Computed values

Calculations on a phosphorus monovacancy in Ca3AlP3 [Pnma, No. 62] with the study of a defect in HSE06 (on r2SCAN's structures) yield a ΔE between deepest V_anion level and nearest band edge (HSE06) of 0.49 eV.